At the r2SCAN+rVV10, at 0 K, by one route level, PbHgI4 (P1) shows a spontaneous polarisation of 12.6 μC cm⁻².
According to r2SCAN+rVV10, at 0 K, by one route, NbOBrCl (C2) has a spontaneous polarisation of 22.6 μC cm⁻².
According to r2SCAN, at 0 K, by one route, RaBa3Nb4O14 (P21) has a spontaneous polarisation of 40.2 μC cm⁻².
According to r2SCAN+D4, at 0 K, by one route, Cd5O4(OH)2 (P-3m1) has a spontaneous polarisation of 0.0 μC cm⁻².
At the r2SCAN, at 0 K, by one route level, LiBiSiO5 (Cc) shows a spontaneous polarisation of 8.3 μC cm⁻².
According to r2SCAN+rVV10, at 0 K, by one route, ZrSn2F8 (C2/m) has a spontaneous polarisation of 0.0 μC cm⁻².
According to r2SCAN+D4, at 0 K, by one route, WSF4 (I4mm) has a spontaneous polarisation of 79.2 μC cm⁻².
According to r2SCAN+D4, at 0 K, by one route, VO2(OH) (Cc) has a spontaneous polarisation of 116.2 μC cm⁻².
According to r2SCAN, at 0 K, by one route, BiSbAsF9 (C2) has a spontaneous polarisation of 39.9 μC cm⁻².
According to r2SCAN, at 0 K, by one route, CsKSn2O3 (Cm) has a spontaneous polarisation of 2.1 μC cm⁻².
According to r2SCAN+rVV10, at 0 K, by one route, CaPb3I8 (R-3m) has a spontaneous polarisation of 0.0 μC cm⁻².